Calculated properties

At the r²SCAN, for the best-conducting or the mean polarisation level, CaTmS2 [Fd-3m] shows a first plasmon energy E$_{p}$ (best-conducting or mean polarisation) of 2.26 eV.
According to r²SCAN, for the best-conducting or the mean polarisation, LiErSn [P6$_{3}$mc] (remark: above a zero of ε1 at 0.61 eV that is too damped to count) has a first plasmon energy E$_{p}$ (best-conducting or mean polarisation) of 13.55 eV.
According to r²SCAN, for the best-conducting or the mean polarisation, Sm$_{4}$TaN$_{5}$ [C2/m] has a first plasmon energy E$_{p}$ (best-conducting or mean polarisation) of 1.97 eV.
According to r²SCAN, for the best-conducting or the mean polarisation, LaMgCo [Cmcm] (remark: above a zero of ε1 at 1.24 eV that is too damped to count) has a first plasmon energy E$_{p}$ (best-conducting or mean polarisation) of 11.95 eV.
According to r²SCAN+rVV10, for the best-conducting or the mean polarisation, Y$_{4}$S$_{5}$ [I4/m] has a first plasmon energy E$_{p}$ (best-conducting or mean polarisation) of 2.02 eV.
According to r²SCAN, for the best-conducting or the mean polarisation, full-Heusler Rh$_{2}$MnPb (remark: above a zero of ε1 at 1.16 eV that is too damped to count) has a first plasmon energy E$_{p}$ (best-conducting or mean polarisation) of 13.54 eV.
According to r²SCAN, for the best-conducting or the mean polarisation, Mg2Ti8N11 [P-1] (remark: above a zero of ε1 at 1.40 eV that is too damped to count) has a first plasmon energy E$_{p}$ (best-conducting or mean polarisation) of 11.73 eV.
At the r²SCAN, for the best-conducting or the mean polarisation level, Zr$_{6}$In$_{2}$N [Fm$\bar{3}$m] (remark: above a zero of ε1 at 0.28 eV that is too damped to count) shows a first plasmon energy E$_{p}$ (best-conducting or mean polarisation) of 14.99 eV.
According to r²SCAN, for the best-conducting or the mean polarisation, Na$_{2}$Au$_{2}$Zn [I4/mmm] has a first plasmon energy E$_{p}$ (best-conducting or mean polarisation) of 9.52 eV.
At the r²SCAN, for the best-conducting or the mean polarisation level, La$_{2}$Pd$_{5}$Ga$_{3}$ [P$\bar{4}$m2] (remark: above a zero of ε1 at 3.87 eV that is too damped to count) shows a first plasmon energy E$_{p}$ (best-conducting or mean polarisation) of 10.96 eV.
At the r²SCAN, for the best-conducting or the mean polarisation level, D019 YAl$_{3}$ [P6$_{3}$/mmc] (wavelength: 633, thickness: 10) (remark: above a zero of ε1 at 1.27 eV that is too damped to count) shows a first plasmon energy E$_{p}$ (best-conducting or mean polarisation) of 14.62 eV.
At the r²SCAN, for the best-conducting or the mean polarisation level, HfTa$_{3}$C$_{4}$ [Cmmm] (remark: above a zero of ε1 at 2.41 eV that is too damped to count) shows a first plasmon energy E$_{p}$ (best-conducting or mean polarisation) of 23.18 eV.
At the r²SCAN+rVV10, for the best-conducting or the mean polarisation level, CaPdIn [P$\bar{6}$2m] shows a first plasmon energy E$_{p}$ (best-conducting or mean polarisation) of 10.44 eV.